Simulation summary

- AuBe₁₅Ge₁₆P₃₂ (P4̄, no. 81): r2SCAN unit cell volume 1131 Å³, number of formula units Z 1